{"formula": "LaGd2In3", "sg": "P4/mmm", "xc": "PET-OMat-S (machine-learned potential)", "remark": "doubtful: it relaxed to a cell whose proportions differ from the given one's by over 8%", "volume of the unit cell [Å³]": 171.6, "number of formula units Z": 1}
{"formula": "InSnI2Br", "sg": "Cm", "xc": "PET-MAD-S 1.6 (machine-learned potential)", "unit cell volume [Å³]": 820.2, "number of atoms in the cell": 20}
{"formula": "Ba2PdUO6", "sg": "C2/m", "xc": "DFT-r2SCAN", "volume of the unit cell (Z = 2) [Å³]": 324.2, "volume per atom [Å³]": 16.21}
{"formula": "RuBe8Ge7P16", "sg": "P-4", "xc": "r2SCANh", "unit cell volume (Z = 1) [Å³]": 553.3}
{"formula": "HfSnTe4", "sg": "P-3m1", "xc": "r2SCAN+D3(BJ)", "unit cell volume (12 atoms) [Å³]": 382.3}
{"formula": "NbMo", "sg": "Cmmm", "xc": "DFT-r2SCAN", "cell volume (Z = 2) [Å³]": 66.62}
{"formula": "GaBi", "sg": "P4/nmm", "xc": "DFT-PBEsol", "conventional cell volume (Z = 2) [Å³]": 102.6}
{"formula": "PtB", "sg": "P63/mmc", "xc": "PET-OMat-S (machine-learned potential)", "cell volume V (Z = 2) [Å³]": 44.20, "volume per atom [Å³]": 11.05}
{"formula": "In4As3Bi", "sg": "Amm2", "xc": "SOGGA", "conventional cell volume [Å³]": 482.6, "number of atoms in the cell": 16}
{"formula": "FeCu4S4", "sg": "I-42m", "xc": "DFT-r2SCAN", "unit cell volume (Z = 2) [Å³]": 299.2}
{"formula": "Co2AlSi2", "sg": "P-3m1", "xc": "DFT-r2SCAN", "conventional cell volume [Å³]": 60.15, "number of atoms in the cell": 5}
{"formula": "cubic BAs", "xc": "DFT-PBEsol", "unit cell volume (8 atoms) [Å³]": 109.3}